Simulation summary

Within r²SCAN+rVV10, C10H14O5 in P-1, no. 2 is found to have an electrons per atom (filled shells, C 2p) of 2.7, a band centre from the valence band top (filled shells, C 2p) of -5.00 eV, an electrons per atom (filled shells, H 1s) of 0.7, a band centre from the valence band top (filled shells, H 1s) of -5.23 eV, an electrons per atom (filled shells, O 2p) of 4.4 and a band centre from the valence band top (filled shells, O 2p) of -3.73 eV. TiWN3 in C2/m, no. 12 was studied in r²SCAN, where its density equals 9.12 g/cm³, its cohesive energy equals 6.41 eV/atom and its states at Fermi level equals 0.17 per eV per atom. Within AM05, Sn2Ge5Si5 in P-4m2, no. 115 is found to have a calculated widest gap near the Fermi level of 0.229 eV and a calculated gap between filled and empty levels of 0.229 eV. Within r²SCAN+rVV10, Cs2KZrOCl5 in I4mm, no. 107 is found to have a calculated smallest direct gap of 4.051 eV.